Ti5Se4 (I4/m, tetragonal) / PET-OMat-S (machine-learned potential) / unit cell volume (18 atoms): 330.9 Å³